Ba1 Cu2 O3 [#65] | r2SCAN+rVV10 | unit cell volume (Z = 2): 176.4 Å³
O1 Rh1 Y3 [#62] | DFT (r2SCAN) | unit cell volume: 407.2 Å³ | number of formula units Z: 4 | volume per atom: 20.36 Å³
C1 N1 Ta1 Zr1 [#186] | AM05 | unit cell volume (8 atoms): 92.98 Å³
LiCuP3O9 [P212121] | r2SCAN+U | unit cell volume: 616.6 Å³ | number of formula units Z: 4 | volume per atom: 11.01 Å³
Cs4 Eu1 Se6 Si2 [#5] | DFT (PBE) | unit cell volume: 946.4 Å³ | number of formula units Z: 2 | volume per atom: 36.40 Å³
IrSnGe [C2/m] | DFT (r2SCAN) | unit cell volume: 226.1 Å³ | number of formula units Z: 4 | volume per atom: 18.84 Å³
S1 Zr3 [#63] | DFT (r2SCAN) | unit cell volume (16 atoms): 313.0 Å³ | volume per atom: 19.56 Å³
Mg2Pt2H [Cmce] | DFT (PBEsol) | unit cell volume (Z = 4): 260.4 Å³ | volume per atom: 13.02 Å³
Ba1 O6 Ru2 [#162] | DFT (r2SCAN) | unit cell volume: 133.0 Å³ | number of atoms in the cell: 9
Nb1 O4 V1 [#30] | r2SCAN+rVV10 | unit cell volume (Z = 2): 130.1 Å³
TlGaPAs [Pmm2] | DFT (PBEsol) | unit cell volume (Z = 1): 98.98 Å³
MgHfTe2 [P63/mmc] | PET-OMat-S (machine-learned potential) | unit cell volume: 199.4 Å³ | number of atoms in the cell: 8
rock-salt uranium nitride | hybrid DFT (HSE06) | unit cell volume: 119.4 Å³ | number of atoms in the cell: 8
Pb5 S1 Se4 [#12] | GAM | unit cell volume: 634.3 Å³ | number of formula units Z: 2
B1 Cu5 O3 Se1 [#62] | r2SCAN+rVV10 | unit cell volume (40 atoms): 472.4 Å³ | volume per atom: 11.81 Å³
K1 Li1 Nb2 O6 [#99] | HSE06+D3 | unit cell volume: 124.1 Å³ | number of atoms in the cell: 10
Ag1 Au2 Y5 [#140] | DFT (r2SCAN) | unit cell volume: 839.7 Å³ | number of atoms in the cell: 32
Ge1 Hf2 Sn1 [#160] | DFT (PBE) | unit cell volume (hexagonal axes): 275.9 Å³ | number of atoms in the cell: 12
ScNi3Ru3P4 [Pm] | DFT (r2SCAN) | unit cell volume (11 atoms): 140.4 Å³ | volume per atom: 12.76 Å³
niobium germanium carbide MAX phase [#194] | r2SCAN+SOC | unit cell volume (8 atoms): 114.9 Å³
Al1 La1 Pd4 [#123] | DFT (r2SCAN) | unit cell volume (12 atoms): 205.9 Å³
Al1 Mg1 S4 Y1 [#74] | DFT (r2SCAN) | unit cell volume (28 atoms): 601.2 Å³
Hg1 Mg2 Se8 Zn5 [#156] | DFT (r2SCAN) | unit cell volume: 390.2 Å³ | number of atoms in the cell: 16
Hf11 N10 Sn2 [#194] | DFT (r2SCAN) | unit cell volume: 601.7 Å³ | number of formula units Z: 2